Calculated properties

Q: What does PBEsol give for Ta5Nb4 (Fmmm, No. 69) (-1.5% uniaxial strain along [010])?
A: The N(E) within ~0.2 eV of EF is 1.379 states/eV per atom, the strain energy is 2.096 meV/atom and the uniaxial stress σ (positive in tension) is -2.697 GPa.